Crystal & Symmetry & Method & Plasma energy [eV] & Square root of the mean-square Fermi velocity [×10⁵ m/s] & Product of electrical resistivity ρ and carrier mean free path λ [×10⁻¹⁶ Ω m²] & Smallest principal plasma frequency [eV] & ωp,max [eV] & ρ × λ (best axis) [×10⁻¹⁶ Ω m²] \\
\hline
AlY₃Ge₃ & Cmcm & r²SCAN & 3.11 & 4.06 & 22.9 & 2.68 & 3.44 & 18.1 \\
AlTi₄Si₇ & I-4m2 & r²SCAN & 2.52 & 3.48 & 29.3 & 1.69 & 2.84 & 23.4 \\
Ag2Au6Ga & Immm & r²SCAN & 5.83 & 10.4 & 15.8 & 4.90 & 6.63 & 12.9 \\
RhZr₃S & Cmcm & r²SCAN & 3.12 & 4.45 & 23.7 & 2.12 & 4.00 & 16.2 \\
Al₃PtNi₂Zr₃ & P-62m & r²SCAN & 3.24 & 2.95 & 15.4 & 2.50 & 4.36 & 8.88 \\
Sr3Ir2Ge4 & C2/m & r²SCAN & 2.78 & 3.68 & 25.1 & 2.31 & 3.02 & 21.8 \\
Zn₃Sr₂Ba₂ & R-3m & r²SCAN & 2.65 & 3.24 & 24.3 & 2.57 & 2.81 & 22.9 \\
Pt₁₂Rh₃Co & P4/mmm & r²SCAN & 5.72 & 3.85 & 6.80 & 4.79 & 6.13 & 6.00 \\
Pd₆ZrCa & P4/mmm & r²SCAN & 3.95 & 5.03 & 18.0 & 3.92 & 4.00 & 17.5 \\
YAg2Zn4 & I4/mmm & r²SCAN & 5.16 & 7.49 & 14.4 & 4.93 & 5.59 & 12.1 \\
In₃IrRhZr₃ & P-6 & r²SCAN & 3.47 & 5.23 & 22.2 & 2.38 & 4.98 & 11.8 \\
Al₄Zn₂Ag₅ & C2/m & r²SCAN & 5.95 & 9.26 & 13.8 & 5.33 & 6.34 & 12.6 \\